DFT results

r2SCAN with HSE06 band edges gives Si on Al's site in AlTaO4 (space group I41md) (remark: further charges may be stable) a zero-phonon line (ZPL) for hole capture at q = 0 of 3.50 eV, an E<sub>rel</sub> (h⁺ capture at q = 0) of 0.93 eV, a mean phonon energy E<sub>ph</sub> for capture of a hole by the 0 charge state of 81 meV, a S (Huang–Rhys, lower bound) for h⁺ capture at q = 0 of 11.4, a classical activation barrier to radiationless hole capture at a centre of charge 0 of 1.78 eV and an emission peak energy for radiative hole capture in charge state 0 of 2.57 eV. DFT (r2SCAN) gives Au<sub>3</sub>PtCa (space group Cmcm, orthorhombic) a V<sub>zz</sub>(Ca) of 2.76 ×10²¹ V/m², a η<sub>Q</sub>(Ca) of 0.60, a Ca quadrupolar coupling constant C<sub>Q</sub> (absolute value) of 2.72 MHz and a highest Ca NQR frequency of 0.561 MHz.